First-principles data

the gallium tin antimonide GaSn$_4$Sb$_5$ [R3m] was studied in r²SCAN+rVV10, where its gap slope with pressure equals -303 meV/GPa, its calculated gap slope with log volume equals 5.32 eV, its calculated least direct gap slope with log volume equals 1.16 eV and its hydrostatic bulk modulus equals 17.6 GPa. Within r²SCAN, intermetallic CoRuCuAl$_2$ [Pmn2$_1$] (superlattice with 2/2 periodicity) is found to have a net moment of 0.17 μB per atom. Within r²SCAN, Sr$_4$CuZnW$_2$O$_{12}$ [P4/m] is found to have a shear modulus of 46 GPa and a Young's modulus of 124 GPa. Within HSEsol+SOC, the calcium silver silicide CaAg$_3$Si$_2$ [Cmmm] (fixed CaAg$_3$Ga$_2$ cell) is found to have a density of states within about 0.2 eV of the Fermi level of 0.262 states/eV per atom. Within r²SCAN+DMFT at 600 K with a fixed double counting, paramagnetic, intermetallic ScZrTiFe$_6$ [I$\bar{4}$m2] (double counting: fixed, bands: r2scan, kelvin: 600) is found to have a paramagnet's gap by DMFT of 0.0 eV, a paramagnet's largest lasting local moment along one axis by DMFT of 0.83 μB and a largest instantaneous local moment along one axis by DMFT of 1.98 μB. The (103) facet of intermetallic Ti$_2$Ag [I4/mmm] (top layer Ti$_2$Ag, then Ti$_2$Ag) was studied in r²SCAN, where its outer atoms move out from slab middle (Ti) equals -0.05 Å and its outer atoms move out from slab middle (Ag) equals -0.03 Å. Within r²SCAN, HgZn$_4$Se$_3$Te$_2$ [R3m] is found to have a lowest optical phonon at the zone centre (negative if imaginary) of 18.52 cm⁻¹. CsSrIrH6 [F-43m] was studied in r²SCAN+SOC, where its mean electron mass equals 0.91 electron masses. Within r²SCAN, intermetallic LaCuZn$_2$Al [Imm2] is found to have an electrons per atom (filled shells, La 5d) of 2.5, a band centre from the Fermi level (filled shells, La 5d) of -2.00 eV, an electrons per atom (filled shells, La 4f) of 0.2, a band centre from the Fermi level (filled shells, La 4f) of -1.48 eV, an electrons per atom (filled shells, Cu 3d) of 9.7 and a band centre from the Fermi level (filled shells, Cu 3d) of -3.18 eV. P-6m2 LiPd(10-11) on P63mc AlN(11-20) was studied in r²SCAN+rVV10, where its shortest distance across equals 1.88 Å and its interface dipole equals -0.375 eV. Cs$_2$HgTeBr$_6$ [Fm$\bar{3}$m] was studied in r²SCAN+rVV10, where its interband ε2 (3 eV) equals 2.7 and its interband ε2 (5 eV) equals 1.2. Within r²SCAN, intermetallic SrCo$_3$Ga$_2$ [P6/mmm] is found to have an electrons per atom (filled shells, Co 3d) of 7.9, a band centre from the Fermi level (filled shells, Co 3d) of -1.99 eV, an electrons per atom (filled shells, Ga 4s) of 1.3, a band centre from the Fermi level (filled shells, Ga 4s) of -6.78 eV, an electrons per atom (filled shells, Ga 4p) of 2.6 and a band centre from the Fermi level (filled shells, Ga 4p) of -2.97 eV. Within PBEsol+SOC, the titanium silicide Ti$_2$Si [Immm] is found to have a calculated band gap of 0.00 eV. Within r²SCAN, intermetallic Sc$_3$Sn [Pm$\bar{3}$m] is found to have a states at the Fermi level per eV per atom of its element (Sc 3d) of 0.70, a states at the Fermi level per eV per atom of its element (Sn 5s) of 0.004 and a states at the Fermi level per eV per atom of its element (Sn 5p) of 0.16. Within r²SCAN shifted to the HSE06 gap, Y$_2$CuP$_2$O [C2/m] is found to have a refractive index at 589 nm (along b) of 3.48, a refractive index at 589 nm (nearly perpendicular to the bc plane) of 3.95 and a refractive index at 589 nm (at 8° from c) of 3.87. BiOI(001) (P4/nmm) deposited on GaAs(100) (F$\bar{4}$3m) was studied in r²SCAN+rVV10, where its work of separation equals 0.337 J/m² and its shortest distance across equals 3.34 Å.